formula  space group  system  theory  average volume per atom [Å3/atom]
Ca2MnI6  No. 162  at 1 GPa  r2SCAN+rVV10  36.3
Zr2Ru6B  No. 225  -  r2SCAN meta-GGA  14.3
SrCa3Ge4  No. 8  uniaxial strain ε = +2% along [100]  PET-OMAD-S (machine-learned potential)  25.3
CrTiVTe4  No. 8  -  r2SCAN meta-GGA  25.3